Calculated properties

## MnAu14Ge (Amm2)
r2SCAN results
heat of formation: -0.01 eV/atom

## TaNb3Co4Ge4 (P-43m)
r2SCAN results
heat of formation: -0.51 eV/atom

## In4SnSe2S6 (Pmma)
HSE06 results
computed energy band gap: 1.57 eV

## HfVO4 (C2/m), (001) surface, ending in O over O and HfV, from the bulk band edges
HSE06 results
surface ionization potential (IP): 7.03 eV

## LiMnRuO6 (C2), 99Ru Mössbauer spectrum
r2SCAN results
δ_IS (Ru, rel. to Ru metal): 0.45 mm/s
Ru quadrupole coupling constant: 0.62 mm/s
Ru-site V_zz: 8.05 ×10²¹ V/m²
ruthenium electric field gradient (EFG) asymmetry parameter: 0.92

## Nb4Co3Ni3Ti2 (Pm)
PET-OMat-S (machine-learned potential) results
arithmetic mean of the Voigt and Reuss shear moduli: 74.54 GPa
Young's modulus E in the Hill approximation: 196.1 GPa
Poisson's ratio (Hill): 0.315
longitudinal sound speed in the polycrystalline material: 5.809 km/s
transverse wave speed c_T in a polycrystalline solid: 3.018 km/s
Debye temperature derived from elastic moduli: 418.5 K

## ordered Ga0.6Al0.4P0.2As0.8 (R3m), uniaxial [11-20] strain of -0.8%
r2SCAN results
lowest optical phonon frequency at Γ (imaginary shown as negative): 48.78 1/cm

## AlMoO4 (Cmmm), at 600 kelvin
r2SCAN+U results
lattice contribution to the thermal conductivity parallel to a: 10 W/m-K
κ_L along b: 8.2 W/m-K
κ_ph ∥ c: 11 W/m-K

## hexagonal-diamond germanium, +1.5% shear deformation between [0001] and [11-20]
LDA results
lowest optical phonon frequency at Γ (imaginary shown as negative): 51.71 1/cm

## Er5Tl3 (I4/mcm)
r2SCAN results
bare Drude plasma energy: 1.39 eV
minimum unscreened plasma energy over polarizations: 1.30 eV
position of the lowest plasmon resonance: 11.60 eV
plasmonic figure of merit −ε′/ε″ at 633 nm: 0.38
opaque-surface solar absorptance α_sol: 46 %
visible light transmittance of a 10 nm film: 43 %

## Ca4AsPO (I4mm), As vacancy
DD-RSH-CAM results
remark: further charges may be stable
charge-state transition level (3+/2+) referenced to the VBM: 0.31 eV
charge-state transition level (3+/2+) under the CBM: 2.02 eV
charge-state transition level (2+/1+) referenced to the VBM: 1.06 eV
charge-state transition level (2+/1+) under the CBM: 1.28 eV
charge-state transition level (1+/0) referenced to the VBM: 2.34 eV
donor ionization energy (1+/0): 0.00 eV

## CaRh4P3 (P4/mmm), Pt_Rh center, substituted fraction x = 1/16
HSE06 results
ΔE_sub: 0.84 eV